Compound, Symmetry, System, Method, Remark, Result
monoclinic BaRh2Si9, "C2/c, monoclinic", "Si-site B, crystallographic site 4e, x/a = 0, y/b = 0.75, z/c = 0.25", HSE06, -, (−1/0) thermodynamic transition level above the valence band edge 0.00 eV; (−1/0) thermodynamic transition level below the conduction band edge 0.34 eV
GaN, -, complex of a Ga monovacancy and Ga-site Mn, HSE06, -, (+1/+2) thermodynamic transition level above the valence band edge 0.52 eV; (+1/+2) thermodynamic transition level below the conduction band edge 2.68 eV; (0/+1) thermodynamic transition level above the valence band edge 0.99 eV; (0/+1) thermodynamic transition level below the conduction band edge 2.20 eV; (−1/0) thermodynamic transition level above the valence band edge 1.42 eV; (−1/0) thermodynamic transition level below the conduction band edge 1.78 eV
Ba6SrZr(BO3)6, R-3, "O vacancy, site 18f at 0.01 0.26 0.2", HSE06, -, (0/+2) thermodynamic transition level above the valence band edge 3.81 eV; (0/+2) thermodynamic transition level below the conduction band edge 2.07 eV; (−1/0) thermodynamic transition level above the valence band edge 5.36 eV; (−1/0) thermodynamic transition level below the conduction band edge 0.51 eV
monoclinic MgGeN2, "Cm, monoclinic", "Ge-on-N antisite defect, Wyckoff position 2a (0.2, 0, 0.09)", r2SCAN with HSE06 band edges, further charges may be stable, (+1/+2) thermodynamic transition level above the valence band edge 0.23 eV; (+1/+2) thermodynamic transition level below the conduction band edge 2.53 eV; (0/+1) thermodynamic transition level above the valence band edge 0.87 eV; (0/+1) thermodynamic transition level below the conduction band edge 1.89 eV; (−1/0) thermodynamic transition level above the valence band edge 2.01 eV; (−1/0) thermodynamic transition level below the conduction band edge 0.74 eV
monoclinic HfO2, "P2_1/c, monoclinic", complex of O-site F and Hf-site Ba, r2SCAN, -, (−3/−1) thermodynamic transition level above the valence band edge 4.77 eV
GaAl3As4, P-43m, As on Ga's site, DD-RSH-CAM, -, (+1/+2) thermodynamic transition level above the valence band edge 0.76 eV; (+1/+2) thermodynamic transition level below the conduction band edge 1.35 eV; (0/+1) thermodynamic transition level above the valence band edge 1.18 eV; (0/+1) thermodynamic transition level below the conduction band edge 0.93 eV
monoclinic Sr2CaMoO6, "P2_1/c, monoclinic", "O monovacancy, crystallographic site 4e, x/a = 0.36, y/b = 0.23, z/c = 0.05", HSE06, further charges may be stable, (+1/+2) thermodynamic transition level above the valence band edge 3.18 eV; (+1/+2) thermodynamic transition level below the conduction band edge 0.60 eV
Pb6B10O21, P-1, Ge on B's site, HSE06, -, (−1/+1) thermodynamic transition level above the valence band edge 2.49 eV; (−1/+1) thermodynamic transition level below the conduction band edge 1.87 eV; (−2/−1) thermodynamic transition level above the valence band edge 4.22 eV; (−2/−1) thermodynamic transition level below the conduction band edge 0.14 eV; (−3/−2) thermodynamic transition level above the valence band edge 4.28 eV; (−3/−2) thermodynamic transition level below the conduction band edge 0.08 eV
β-Al2TiO5, "Cmcm, orthorhombic", "O-site F, crystallographic site 8f, atomic coordinates (0, 0.04, 0.62)", r2SCAN with HSE06 band edges, -, (0/+1) thermodynamic transition level above the valence band edge 3.83 eV; (0/+1) thermodynamic transition level below the conduction band edge 0.93 eV
Bi2ScGaO6, P21/c, "O vacancy, site 4e at 0.15 0.19 0.45", DD-RSH-CAM, further charges may be stable, (−2/+2) thermodynamic transition level above the valence band edge 2.94 eV; (−2/+2) thermodynamic transition level below the conduction band edge 1.41 eV
MgSn(BO3)2, R-3, Mg vacancy, r2SCAN with HSE06 band edges, further charges may be stable, (−2/−1) thermodynamic transition level above the valence band edge 2.25 eV; (−2/−1) thermodynamic transition level below the conduction band edge 3.59 eV
orthorhombic InGaN2, "Pmc2_1, orthorhombic", In-site Mg, DD-RSH-CAM, -, (−1/0) thermodynamic transition level above the valence band edge 0.05 eV; (−1/0) thermodynamic transition level below the conduction band edge 1.67 eV